Calculated properties

- HfTiAsP (space group P63mc): PBEsol (remark: without LO-TO splitting) highest optical phonon frequency at Γ 404 cm-1
- Li2MgS4Sb (space group Imma, no. 74): r²SCAN mean Bader atomic volume of lithium 3.7 Å3, mean Bader atomic volume of magnesium 5.7 Å3, mean Bader atomic volume of antimony 16.9 Å3, mean Bader atomic volume of sulfur 29.1 Å3